DFT results

cubic PtNiTiMg (F-43m, #216) by DFT-r2SCAN => nearest neighbours (Mg–Ni) 2.66 Å, nearest neighbours (Mg–Pt) 2.66 Å, nearest neighbours (Ti–Ni) 2.66 Å
rhombohedral AuAgPt2 (R-3m, #166) by DFT-r2SCAN => nearest neighbours (Ag–Ag) 2.80 Å, nearest neighbours (Au–Au) 2.80 Å, nearest neighbours (Pt–Pt) 2.80 Å
orthorhombic CuMg3Ca (Cmmm, #65) by DFT-r2SCAN => nearest neighbours (Mg–Cu) 2.66 Å, nearest neighbours (Ca–Cu) 3.08 Å
tetragonal AlInNa2Te4 (I-4, #82) by r2SCAN+rVV10 => nearest neighbours (Al–Te) 2.61 Å, nearest neighbours (In–Te) 2.79 Å, nearest neighbours (Na–Te) 3.07 Å
Sr3IrIn3Ge2 (P-62m) by DFT-r2SCAN => nearest neighbours (Ir–In) 2.91 Å, nearest neighbours (In–Ge) 2.94 Å, nearest neighbours (Sr–Ir) 3.11 Å
Pt2CuZn4 (P21/c) by DFT-r2SCAN => nearest neighbours (Cu–Zn) 2.45 Å, nearest neighbours (Pt–Zn) 2.53 Å
tetragonal InZrSc2 (P4/mmm, #123) by DFT-r2SCAN => nearest neighbours (Sc–Sc) 3.19 Å, nearest neighbours (Zr–In) 3.19 Å
rhombohedral Cu3PtPd3 (R-3, #148) by DFT-r2SCAN => nearest neighbours (Pt–Cu) 2.59 Å, nearest neighbours (Pd–Cu) 2.60 Å
tetragonal BiYCeO2 (I4mm, #107) by DFT-r2SCAN => nearest neighbours (Y–O) 2.26 Å, nearest neighbours (Ce–O) 2.31 Å, nearest neighbours (Y–Bi) 3.54 Å
monoclinic Sc5SiS5 (C2/m, #12) by DFT-r2SCAN => nearest neighbours (Sc–S) 2.55 Å, nearest neighbours (Sc–Si) 2.62 Å
rhombohedral Pt2RbSe3 (R-3m, #166) by r2SCAN+rVV10 => nearest neighbours (Pt–Se) 2.45 Å, nearest neighbours (Rb–Pt) 3.41 Å
Tl3RhF7 (P1) by r2SCAN+rVV10 => nearest neighbours (Rh–F) 1.90 Å, nearest neighbours (Tl–F) 2.33 Å
Sm3MgAlS7 (P63) by DFT-r2SCAN => nearest neighbours (Al–S) 2.23 Å, nearest neighbours (Mg–S) 2.54 Å, nearest neighbours (Sm–S) 2.80 Å
triclinic Sm2Se3O9 (P-1, #2) by DFT-r2SCAN => nearest neighbours (Se–O) 1.65 Å, nearest neighbours (Sm–O) 2.33 Å
Eu3Co2H12 (P-3m1) by DFT-r2SCAN => nearest neighbours (Co–H) 1.54 Å, nearest neighbours (Eu–H) 2.43 Å
monoclinic Sn2La6TeSe3 (C2/m, #12) by r2SCAN+rVV10 => nearest neighbours (La–Se) 3.08 Å, nearest neighbours (La–Sn) 3.15 Å, nearest neighbours (La–Te) 3.24 Å
monoclinic BiMg3Sc4 (C2/m, #12) by DFT-r2SCAN => nearest neighbours (Sc–Mg) 3.13 Å, nearest neighbours (Mg–Mg) 3.17 Å, nearest neighbours (Sc–Bi) 3.18 Å
Ru2Sb3Te (Pm) by DFT-r2SCAN => nearest neighbours (Ru–Sb) 2.61 Å, nearest neighbours (Ru–Te) 2.64 Å
orthorhombic Ti3HfSe (Pnma, #62) by DFT-r2SCAN => nearest neighbours (Ti–Se) 2.59 Å, nearest neighbours (Hf–Se) 2.81 Å
Y3Mg3CuSn2 (P-62m) by DFT-r2SCAN => nearest neighbours (Mg–Cu) 2.82 Å, nearest neighbours (Mg–Sn) 2.94 Å, nearest neighbours (Y–Cu) 3.02 Å
cubic InZnPdRh (F-43m, #216) by DFT-r2SCAN => nearest neighbours (Pd–Zn) 2.71 Å, nearest neighbours (Rh–In) 2.71 Å, nearest neighbours (Rh–Zn) 2.71 Å
CeLiCs2Br6 elpasolite by r2SCAN+U => nearest neighbours (Li–Br) 2.74 Å, nearest neighbours (Ce–Br) 2.89 Å, nearest neighbours (Cs–Br) 3.99 Å
orthorhombic Pd3NiMn (Cmcm, #63) by DFT-r2SCAN => nearest neighbours (Mn–Pd) 2.63 Å, nearest neighbours (Ni–Pd) 2.63 Å
cubic ZnPdNiHf (F-43m, #216) by DFT-r2SCAN => nearest neighbours (Hf–Ni) 2.68 Å, nearest neighbours (Ni–Zn) 2.68 Å, nearest neighbours (Pd–Zn) 2.68 Å